GGA-PBE run on (110) LiF surface, d_slab = 9.9 Å finished: surface electron affinity = 1.04 eV [experiment: LiF (Fm-3m): surface electron affinity = 1 eV (nanostructure, 15 nm nanocrystalline film on Si(001), not epitaxial, (e)]
GGA-PBE run on (010) orthorhombic ordered Mg0.8Cd0.2O surface in Immm, d_slab = 4.4 Å finished: surface electron affinity = 2.99 eV